{"formula": "Ru₅Ni₂", "sg": "R3̄m, no. 166", "xc": "PBEsol", "cell volume V (hexagonal axes) [Å³]": 266.5, "number of formula units Z": 3, "volume per atom [Å³]": 12.69}
{"formula": "DyThSbO₂", "sg": "P4/nmm, no. 129", "xc": "r2SCAN", "cell volume V [Å³]": 199.7, "number of atoms in the cell": 10}
{"formula": "HgZn₂PAs", "sg": "P4mm, no. 99", "xc": "LDA", "cell volume V (5 atoms) [Å³]": 100.5}
{"formula": "GaTeCl", "sg": "Pnnm, no. 58", "xc": "HSE06+D3", "cell volume V (12 atoms) [Å³]": 332.8}
{"formula": "TaNi₂Be", "sg": "Fm3̄m, no. 225", "xc": "r²SCAN+rVV10", "cell volume V (16 atoms) [Å³]": 188.8, "volume per atom [Å³]": 11.80}
{"formula": "CuAlSSe", "sg": "Ama2, no. 40", "xc": "r2SCAN", "cell volume V [Å³]": 638.8, "number of formula units Z": 8, "volume per atom [Å³]": 19.96}
{"formula": "PbTaCSn", "sg": "P3m1, no. 156", "xc": "PBE", "cell volume V (Z = 1) [Å³]": 88.34, "volume per atom [Å³]": 22.09}
{"formula": "CsLiCdO₂", "sg": "C2/m, no. 12", "xc": "PBEsol", "cell volume V [Å³]": 332.4, "number of atoms in the cell": 20}
{"formula": "Y3AlN2", "sg": "P63/mmc", "xc": "r²SCAN+rVV10", "cell volume V [Å³]": 219.4, "number of atoms in the cell": 12}
{"formula": "Sc4As3P", "sg": "Pm-3m", "xc": "PBEsol", "cell volume V [Å³]": 155.1, "number of formula units Z": 1}
{"formula": "CsScTe₂", "sg": "R3̄m, no. 166", "xc": "HSE06", "cell volume V (hexagonal axes) [Å³]": 432.5, "number of atoms in the cell": 12}
{"formula": "AgCu₂AsS₄", "sg": "Pmn2₁, no. 31", "xc": "HSE06", "cell volume V [Å³]": 316.4, "number of formula units Z": 2}
{"formula": "Ca2Ir3Be", "sg": "R-3m", "xc": "r2SCAN", "cell volume V (hexagonal axes) [Å³]": 301.0, "number of formula units Z": 3}
{"formula": "CsRbCa₂AsSb", "sg": "P4mm, no. 99", "xc": "PBEsol", "cell volume V [Å³]": 227.0, "number of formula units Z": 1, "volume per atom [Å³]": 37.83}
{"formula": "LaPtAu₁₁", "sg": "C2/m, no. 12", "xc": "r2SCAN", "cell volume V (Z = 2) [Å³]": 497.9}
{"formula": "Cu₂MgTcO₄", "sg": "C2/c, no. 15", "xc": "r2SCAN", "cell volume V (Z = 4) [Å³]": 373.4}